Calculated properties

DFT (LDA) gives Cl$_2$HNa (space group Pnnm, No. 58) a unit cell volume of 152.6 Å³, a number of formula units Z of 2 and a volume per atom of 19.08 Å³. DFT-r2SCAN predicts that B$_5$C$_2$N$_3$Na$_2$ (space group C2/c, No. 15) has a unit cell volume (48 atoms) of 522.2 Å³ and a volume per atom of 10.88 Å³. PET-OMAD-S (machine-learned potential) predicts that Ge$_2$MoSi$_4$W$_2$ (space group Cm, No. 8) has a unit cell volume (Z = 2) of 249.3 Å³. N12 predicts that Fe$_2$InTi$_3$ (space group P4/mmm, No. 123) has a unit cell volume (6 atoms) of 87.35 Å³. DFT-PBEsol predicts that Ti3HfC3N (space group Amm2) has a unit cell volume (Z = 2) of 165.7 Å³ and a volume per atom of 10.36 Å³. PET-OMat-S (machine-learned potential) gives Al$_5$As$_2$NSb$_2$ (space group R3m, No. 160) a unit cell volume (hexagonal axes) of 697.3 Å³ and a number of formula units Z of 3. DFT-r2SCAN predicts that O$_{10}$Ru$_4$Zn (space group P4$_2$/mnm, No. 136) has a unit cell volume of 316.5 Å³ and a number of atoms in the cell of 30. vdW-DF2 predicts that CuInSSe (space group P1, No. 1) has a unit cell volume of 414.7 Å³ and a number of formula units Z of 4. PET-OMat-S (machine-learned potential) gives ZrNiP (space group P63/mmc) a unit cell volume of 89.04 Å³ and a number of atoms in the cell of 6. DFT-r2SCAN gives Ca$_2$Ge$_4$Pd$_3$Sn (space group P$\bar{4}$m2, No. 115) a unit cell volume of 197.4 Å³ and a number of atoms in the cell of 10. MACE-MPA-0+D3(BJ) (machine-learned potential) predicts that orthorhombic silicon diselenide has a unit cell volume (Z = 4) of 342.5 Å³. DFT-r2SCAN gives O$_{54}$Pb$_{18}$PdTi$_{12}$Zr$_5$ (space group Pm, No. 6) a unit cell volume (90 atoms) of 1206 Å³. DFT-HSE06 gives HfTi2Pt4Sb4 (space group Ama2) a unit cell volume of 947.7 Å³ and a number of atoms in the cell of 44. DFT-PBEsol predicts that C$_2$SiZr (space group R3m, No. 160) has a unit cell volume (hexagonal axes) of 157.6 Å³, a number of formula units Z of 3 and a volume per atom of 13.13 Å³. DFT (LDA) gives Cd$_3$SSe$_2$ (space group P3m1, No. 156) a unit cell volume (6 atoms) of 158.8 Å³. DFT-r2SCAN predicts that Ni$_9$PtV$_2$ (space group P4/mmm, No. 123) has a unit cell volume of 133.9 Å³ and a number of atoms in the cell of 12. PET-OMat-S (machine-learned potential) predicts that Co$_4$FePd$_4$ (space group C2/m, No. 12) has a unit cell volume of 237.3 Å³ and a number of formula units Z of 2. PET-OMat-S (machine-learned potential) gives Cd$_3$S$_2$Te (space group C2, No. 5) a unit cell volume (24 atoms) of 621.3 Å³. SevenNet-l3i5 (machine-learned potential) gives MnCd4S5 (space group P3m1) a unit cell volume (Z = 2) of 508.3 Å³. PBEsol+D3 predicts that Al$_4$AsP$_3$ (space group P$\bar{4}$3m, No. 215) has a unit cell volume (8 atoms) of 168.4 Å³. PET-OMat-S (machine-learned potential) predicts that Cr$_4$CuSe$_8$Zn (space group F$\bar{4}$3m, No. 216) has a unit cell volume of 1157 Å³ and a number of atoms in the cell of 56. MACE-MPA-0 (machine-learned potential) gives HKO (space group Cmc2$_1$, No. 36) a unit cell volume (12 atoms) of 174.6 Å³. PET-OMAD-S (machine-learned potential) predicts that NbP (niobium phosphide) (space group P$\bar{6}$m2, No. 187) has a unit cell volume of 31.07 Å³, a number of atoms in the cell of 2 and a volume per atom of 15.53 Å³. DFT-r2SCAN predicts that GaZr$_2$ (space group I4/mcm, No. 140) has a unit cell volume (Z = 4) of 244.1 Å³.